With HSE06, we obtain for praseodymium pentaphosphide (P2₁/m, No. 11) a lowest principal conductivity over scattering time at 300 K without doping of 3.6e-05 ×10¹⁸ per Ω m s, a lowest principal conductivity over scattering time at 600 K without doping of 0.018 ×10¹⁸ per Ω m s and a lowest principal conductivity over scattering time at 900 K without doping of 0.19 ×10¹⁸ per Ω m s.

Calculations on MgTlY (P-62m, No. 189) with HSE06 with spin–orbit coupling yield an a-axis electrical conductivity per relaxation time σ/τ of the undoped material at 300 K of 21 ×10¹⁸ per Ω m s, an a-axis electrical conductivity per relaxation time σ/τ of the undoped material at 600 K of 22 ×10¹⁸ per Ω m s, an a-axis electrical conductivity per relaxation time σ/τ of the undoped material at 900 K of 24 ×10¹⁸ per Ω m s, an undoped electrical conductivity over relaxation time along the c axis at 300 K of 54 ×10¹⁸ per Ω m s, an undoped electrical conductivity over relaxation time along the c axis at 600 K of 57 ×10¹⁸ per Ω m s and an undoped electrical conductivity over relaxation time along the c axis at 900 K of 63 ×10¹⁸ per Ω m s.

With r²SCAN with spin–orbit coupling, we obtain for InPt₂SbTi₂ (I-42d, No. 122) (remark: The undoped crystal's own electrons and holes change the coefficient by 10 μV/K or more up to 10¹⁸ per cm³ at 600 K and up to 10¹⁹ at 900 K, and the second set's often at heavier doping and lower temperature too. Those values hang on the gap, and on giving electrons and holes the same relaxation time) an a-axis electrical conductivity per relaxation time σ/τ of the undoped material at 600 K of 0.0038 ×10¹⁸ per Ω m s, an a-axis electrical conductivity per relaxation time σ/τ of the undoped material at 900 K of 0.097 ×10¹⁸ per Ω m s, an undoped electrical conductivity over relaxation time along the c axis at 600 K of 0.0027 ×10¹⁸ per Ω m s and an undoped electrical conductivity over relaxation time along the c axis at 900 K of 0.070 ×10¹⁸ per Ω m s.

Calculations on orthorhombic inverse perovskite Ca₃OSi (Pnma, No. 62) with r²SCAN with spin–orbit coupling (remark: The undoped crystal's own electrons and holes change the coefficient by 10 μV/K or more up to 10¹⁸ per cm³ at 600 K and up to 10¹⁹ at 900 K, and the second set's often at heavier doping and lower temperature too. Those values hang on the gap, and on giving electrons and holes the same relaxation time. r2SCAN usually makes a gap too narrow. HSE06 gives these bands a gap of 0.62 eV) yield a ratio of electrical conductivity to relaxation time at 600 K without doping of 0.22 ×10¹⁸ per Ω m s and a ratio of electrical conductivity to relaxation time at 900 K without doping of 1.1 ×10¹⁸ per Ω m s.

Calculations on SSeSn₃Te (P2₁/m, No. 11) with HSE06 with spin–orbit coupling yield a lowest principal conductivity over scattering time at 300 K without doping of 4.1e-05 ×10¹⁸ per Ω m s, a lowest principal conductivity over scattering time at 600 K without doping of 0.024 ×10¹⁸ per Ω m s and a lowest principal conductivity over scattering time at 900 K without doping of 0.27 ×10¹⁸ per Ω m s.

Calculations on In₄P₄SZn (R3m, No. 160) with HSE06 with spin–orbit coupling yield an a-axis electrical conductivity per relaxation time σ/τ of the undoped material at 900 K of 0.00094 ×10¹⁸ per Ω m s and an undoped electrical conductivity over relaxation time along the c axis at 900 K of 0.00078 ×10¹⁸ per Ω m s.

Calculations on O₈PdS₂ (C2/m, No. 12) with r²SCAN with spin–orbit coupling (remark: The undoped crystal's own electrons and holes change the coefficient by 10 μV/K or more up to 10¹⁸ per cm³ at 900 K, and the second set's often at heavier doping and lower temperature too. Those values hang on the gap, and on giving electrons and holes the same relaxation time. r2SCAN usually makes a gap too narrow. HSE06 gives these bands a gap of 2.83 eV; The holes are so heavy that they may hop rather than move in bands, which the calculation assumes) yield an undoped electrical conductivity over relaxation time along the best-conducting direction at 900 K of 0.0013 ×10¹⁸ per Ω m s, a second-largest principal value of intrinsic σ/τ at 900 K of 0.00020 ×10¹⁸ per Ω m s and a lowest principal conductivity over scattering time at 900 K without doping of 8.2e-05 ×10¹⁸ per Ω m s.

With r²SCAN with spin–orbit coupling, we obtain for Ge₃Pt₂ (Pnma, No. 62) (remark: The undoped crystal's own electrons and holes change the coefficient by 10 μV/K or more up to 10²¹ per cm³ at 300 K, up to 10²¹ at 600 K and up to 10²¹ at 900 K, and the second set's often at heavier doping and lower temperature too. Those values, of which some even have their sign reversed, hang on the overlap, and on giving electrons and holes the same relaxation time) a ratio of electrical conductivity to relaxation time at 300 K without doping of 270 ×10¹⁸ per Ω m s, a ratio of electrical conductivity to relaxation time at 600 K without doping of 270 ×10¹⁸ per Ω m s and a ratio of electrical conductivity to relaxation time at 900 K without doping of 270 ×10¹⁸ per Ω m s.

With HSE06 with spin–orbit coupling, we obtain for Cu2In2SeS3 (C2) a ratio of electrical conductivity to relaxation time at 600 K without doping of 0.00014 ×10¹⁸ per Ω m s and a ratio of electrical conductivity to relaxation time at 900 K without doping of 0.0090 ×10¹⁸ per Ω m s.

Calculations on CuGaSeS (I212121) with r²SCAN with spin–orbit coupling (remark: The undoped crystal's own electrons and holes change the coefficient by 10 μV/K or more up to 10¹⁸ per cm³ at 900 K, and the second set's often at heavier doping and lower temperature too. Those values hang on the gap, and on giving electrons and holes the same relaxation time. r2SCAN usually makes a gap too narrow. HSE06 gives these bands a gap of 1.72 eV) yield a ratio of electrical conductivity to relaxation time at 600 K without doping of 0.00066 ×10¹⁸ per Ω m s and a ratio of electrical conductivity to relaxation time at 900 K without doping of 0.025 ×10¹⁸ per Ω m s.

Calculations on CaGeMg (Pnma, No. 62) with HSE06 with spin–orbit coupling yield an a-axis electrical conductivity per relaxation time σ/τ of the undoped material at 300 K of 0.015 ×10¹⁸ per Ω m s, an a-axis electrical conductivity per relaxation time σ/τ of the undoped material at 600 K of 0.45 ×10¹⁸ per Ω m s, an a-axis electrical conductivity per relaxation time σ/τ of the undoped material at 900 K of 1.7 ×10¹⁸ per Ω m s and a σbb/τ at zero doping and T = 900 K of 1.6 ×10¹⁸ per Ω m s.

Calculations on La₃N₅Se₂Ta₂ (I4/mmm, No. 139) with HSE06 with spin–orbit coupling yield a ratio of electrical conductivity to relaxation time at 600 K without doping of 0.0054 ×10¹⁸ per Ω m s and a ratio of electrical conductivity to relaxation time at 900 K without doping of 0.092 ×10¹⁸ per Ω m s.

With r²SCAN with spin–orbit coupling, we obtain for rhenium ditelluride (P-1, No. 2) (remark: The undoped crystal's own electrons and holes change the coefficient by 10 μV/K or more up to 10¹⁹ per cm³ at 600 K and up to 10²⁰ at 900 K, and the second set's often at heavier doping and lower temperature too. Those values hang on the gap, and on giving electrons and holes the same relaxation time. r2SCAN usually makes a gap too narrow. HSE06 gives these bands a gap of 0.81 eV) an undoped electrical conductivity over relaxation time along the best-conducting direction at 300 K of 0.00033 ×10¹⁸ per Ω m s, an undoped electrical conductivity over relaxation time along the best-conducting direction at 600 K of 0.11 ×10¹⁸ per Ω m s, an undoped electrical conductivity over relaxation time along the best-conducting direction at 900 K of 0.87 ×10¹⁸ per Ω m s, a second-largest principal value of intrinsic σ/τ at 300 K of 0.00024 ×10¹⁸ per Ω m s, a second-largest principal value of intrinsic σ/τ at 600 K of 0.072 ×10¹⁸ per Ω m s and a second-largest principal value of intrinsic σ/τ at 900 K of 0.58 ×10¹⁸ per Ω m s.

With r²SCAN with spin–orbit coupling, we obtain for Cu₂NaNbS₄ (Ama2, No. 40) an a-axis electrical conductivity per relaxation time σ/τ of the undoped material at 900 K of 0.00015 ×10¹⁸ per Ω m s, a σbb/τ at zero doping and T = 900 K of 7.8e-06 ×10¹⁸ per Ω m s and an undoped electrical conductivity over relaxation time along the c axis at 900 K of 8.9e-05 ×10¹⁸ per Ω m s.

With HSE06 with spin–orbit coupling, we obtain for MgPtAu2O4 (P2/m) an undoped electrical conductivity over relaxation time along the best-conducting direction at 600 K of 0.0075 ×10¹⁸ per Ω m s, an undoped electrical conductivity over relaxation time along the best-conducting direction at 900 K of 0.16 ×10¹⁸ per Ω m s, a second-largest principal value of intrinsic σ/τ at 600 K of 0.0033 ×10¹⁸ per Ω m s, a second-largest principal value of intrinsic σ/τ at 900 K of 0.067 ×10¹⁸ per Ω m s, a lowest principal conductivity over scattering time at 600 K without doping of 0.0017 ×10¹⁸ per Ω m s and a lowest principal conductivity over scattering time at 900 K without doping of 0.035 ×10¹⁸ per Ω m s.

Calculations on CaSnSr (Pnma, No. 62) with HSE06 with spin–orbit coupling yield an undoped electrical conductivity over relaxation time along the c axis at 300 K of 2.7e-06 ×10¹⁸ per Ω m s, an undoped electrical conductivity over relaxation time along the c axis at 600 K of 0.0044 ×10¹⁸ per Ω m s and an undoped electrical conductivity over relaxation time along the c axis at 900 K of 0.076 ×10¹⁸ per Ω m s.

With HSE06 with spin–orbit coupling, we obtain for RuBi4I2 (I4/m) a ratio of electrical conductivity to relaxation time at 600 K without doping of 0.0038 ×10¹⁸ per Ω m s and a ratio of electrical conductivity to relaxation time at 900 K without doping of 0.090 ×10¹⁸ per Ω m s.

Calculations on tantalum phosphide (I4₁md, No. 109) with HSE06 with spin–orbit coupling yield a ratio of electrical conductivity to relaxation time at 300 K without doping of 18 ×10¹⁸ per Ω m s, a ratio of electrical conductivity to relaxation time at 600 K without doping of 29 ×10¹⁸ per Ω m s and a ratio of electrical conductivity to relaxation time at 900 K without doping of 41 ×10¹⁸ per Ω m s.

Calculations on tetragonal AuCl₃Cs perovskite with r²SCAN with spin–orbit coupling (remark: The undoped crystal's own electrons and holes change the coefficient by 10 μV/K or more up to 10¹⁸ per cm³ at 600 K and up to 10¹⁹ at 900 K, and the second set's often at heavier doping and lower temperature too. Those values, of which some even have their sign reversed, hang on the gap, and on giving electrons and holes the same relaxation time. r2SCAN usually makes a gap too narrow. HSE06 gives these bands a gap of 0.94 eV) yield an a-axis electrical conductivity per relaxation time σ/τ of the undoped material at 300 K of 0.00046 ×10¹⁸ per Ω m s, an a-axis electrical conductivity per relaxation time σ/τ of the undoped material at 600 K of 0.17 ×10¹⁸ per Ω m s, an a-axis electrical conductivity per relaxation time σ/τ of the undoped material at 900 K of 1.5 ×10¹⁸ per Ω m s, an undoped electrical conductivity over relaxation time along the c axis at 300 K of 3.2e-05 ×10¹⁸ per Ω m s, an undoped electrical conductivity over relaxation time along the c axis at 600 K of 0.012 ×10¹⁸ per Ω m s and an undoped electrical conductivity over relaxation time along the c axis at 900 K of 0.11 ×10¹⁸ per Ω m s.

With r²SCAN with spin–orbit coupling, we obtain for NiPd₃S₄ (P4₂/m, No. 84) (remark: The undoped crystal's own electrons and holes change the coefficient by 10 μV/K or more up to 10¹⁸ per cm³ at 300 K, up to 10²⁰ at 600 K and up to 10²¹ at 900 K, and the second set's often at heavier doping and lower temperature too. Those values, of which some even have their sign reversed, hang on the gap, and on giving electrons and holes the same relaxation time. r2SCAN usually makes a gap too narrow. HSE06 gives these bands a gap of 1.06 eV) an a-axis electrical conductivity per relaxation time σ/τ of the undoped material at 300 K of 0.016 ×10¹⁸ per Ω m s, an a-axis electrical conductivity per relaxation time σ/τ of the undoped material at 600 K of 0.75 ×10¹⁸ per Ω m s, an a-axis electrical conductivity per relaxation time σ/τ of the undoped material at 900 K of 3.4 ×10¹⁸ per Ω m s, an undoped electrical conductivity over relaxation time along the c axis at 300 K of 0.0081 ×10¹⁸ per Ω m s, an undoped electrical conductivity over relaxation time along the c axis at 600 K of 0.34 ×10¹⁸ per Ω m s and an undoped electrical conductivity over relaxation time along the c axis at 900 K of 1.6 ×10¹⁸ per Ω m s.

Calculations on InS₃Si (P-31m, No. 162) with r²SCAN with spin–orbit coupling yield a ratio of electrical conductivity to relaxation time at 900 K without doping of 0.00030 ×10¹⁸ per Ω m s.

Calculations on Ba₃In₂P₄ (C2/c, No. 15) with r²SCAN with spin–orbit coupling yield an undoped electrical conductivity over relaxation time along the best-conducting direction at 900 K of 0.0010 ×10¹⁸ per Ω m s, a second-largest principal value of intrinsic σ/τ at 900 K of 0.00064 ×10¹⁸ per Ω m s and a lowest principal conductivity over scattering time at 900 K without doping of 0.00060 ×10¹⁸ per Ω m s.

With r²SCAN with spin–orbit coupling, we obtain for Bi₂Mg₂Sr (P-3m1, No. 164) (remark: The undoped crystal's own electrons and holes change the coefficient by 10 μV/K or more up to 10¹⁸ per cm³ at 600 K and up to 10¹⁹ at 900 K, and the second set's often at heavier doping and lower temperature too. Those values hang on the gap, and on giving electrons and holes the same relaxation time. r2SCAN usually makes a gap too narrow. HSE06 gives these bands a gap of 0.50 eV) an a-axis electrical conductivity per relaxation time σ/τ of the undoped material at 300 K of 2e-05 ×10¹⁸ per Ω m s, an a-axis electrical conductivity per relaxation time σ/τ of the undoped material at 600 K of 0.023 ×10¹⁸ per Ω m s, an a-axis electrical conductivity per relaxation time σ/τ of the undoped material at 900 K of 0.31 ×10¹⁸ per Ω m s, an undoped electrical conductivity over relaxation time along the c axis at 300 K of 1.1e-05 ×10¹⁸ per Ω m s, an undoped electrical conductivity over relaxation time along the c axis at 600 K of 0.012 ×10¹⁸ per Ω m s and an undoped electrical conductivity over relaxation time along the c axis at 900 K of 0.17 ×10¹⁸ per Ω m s.

With r²SCAN with spin–orbit coupling, we obtain for As₄Ga₂MgSi (I-42m, No. 121) a ratio of electrical conductivity to relaxation time at 600 K without doping of 7.6e-05 ×10¹⁸ per Ω m s and a ratio of electrical conductivity to relaxation time at 900 K without doping of 0.0064 ×10¹⁸ per Ω m s.

Calculations on ordered ZnSiSb₀.₅As₁.₅ (C2, No. 5) with r²SCAN with spin–orbit coupling (remark: The undoped crystal's own electrons and holes change the coefficient by 10 μV/K or more up to 10¹⁸ per cm³ at 900 K, and the second set's often at heavier doping and lower temperature too. Those values hang on the gap, and on giving electrons and holes the same relaxation time. r2SCAN usually makes a gap too narrow. HSE06 gives these bands a gap of 1.29 eV) yield a ratio of electrical conductivity to relaxation time at 600 K without doping of 0.00027 ×10¹⁸ per Ω m s and a ratio of electrical conductivity to relaxation time at 900 K without doping of 0.014 ×10¹⁸ per Ω m s.

Calculations on hexagonal GST124 (R-3m, No. 166) with HSE06 with spin–orbit coupling yield an a-axis electrical conductivity per relaxation time σ/τ of the undoped material at 300 K of 0.018 ×10¹⁸ per Ω m s, an a-axis electrical conductivity per relaxation time σ/τ of the undoped material at 600 K of 0.44 ×10¹⁸ per Ω m s, an a-axis electrical conductivity per relaxation time σ/τ of the undoped material at 900 K of 1.9 ×10¹⁸ per Ω m s, an undoped electrical conductivity over relaxation time along the c axis at 300 K of 0.0016 ×10¹⁸ per Ω m s, an undoped electrical conductivity over relaxation time along the c axis at 600 K of 0.070 ×10¹⁸ per Ω m s and an undoped electrical conductivity over relaxation time along the c axis at 900 K of 0.51 ×10¹⁸ per Ω m s.

With HSE06 with spin–orbit coupling, we obtain for monoclinic NaSbS2 (C2/c) a ratio of electrical conductivity to relaxation time at 900 K without doping of 0.00063 ×10¹⁸ per Ω m s.

With HSE06 with spin–orbit coupling, we obtain for delafossite silver indium oxide (R-3m, No. 166) a ratio of electrical conductivity to relaxation time at 900 K without doping of 0.00073 ×10¹⁸ per Ω m s.

With r²SCAN with spin–orbit coupling, we obtain for BiHf₂InPd₂ (I-42d, No. 122) (remark: The undoped crystal's own electrons and holes change the coefficient by 10 μV/K or more up to 10¹⁹ per cm³ at 600 K and up to 10²⁰ at 900 K, and the second set's often at heavier doping and lower temperature too. Those values, of which some even have their sign reversed, hang on the gap, and on giving electrons and holes the same relaxation time. HSE06 gives these bands a gap of 0.46 eV) a ratio of electrical conductivity to relaxation time at 300 K without doping of 0.0024 ×10¹⁸ per Ω m s, a ratio of electrical conductivity to relaxation time at 600 K without doping of 0.29 ×10¹⁸ per Ω m s and a ratio of electrical conductivity to relaxation time at 900 K without doping of 1.8 ×10¹⁸ per Ω m s.

Calculations on Al₅W (P6₃22, No. 182) with HSE06 with spin–orbit coupling yield a ratio of electrical conductivity to relaxation time at 300 K without doping of 370 ×10¹⁸ per Ω m s, a ratio of electrical conductivity to relaxation time at 600 K without doping of 370 ×10¹⁸ per Ω m s and a ratio of electrical conductivity to relaxation time at 900 K without doping of 370 ×10¹⁸ per Ω m s.

With r²SCAN with spin–orbit coupling, we obtain for cuprous sulfate (Fddd, No. 70) a ratio of electrical conductivity to relaxation time at 900 K without doping of 0.00075 ×10¹⁸ per Ω m s.

Calculations on As₄Ba₂CaIn₂ (C2/m, No. 12) with HSE06 with spin–orbit coupling yield a ratio of electrical conductivity to relaxation time at 600 K without doping of 0.0052 ×10¹⁸ per Ω m s and a ratio of electrical conductivity to relaxation time at 900 K without doping of 0.11 ×10¹⁸ per Ω m s.